compound & space group & functional & compression modulus [GPa] \\
\hline
BiPd$_{2}$Sr$_{2}$ & Immm & r2SCAN+rVV10 & 60 \\
AgVO$_{3}$·H$_{2}$O & Pnma & r2SCAN+rVV10 & 29 \\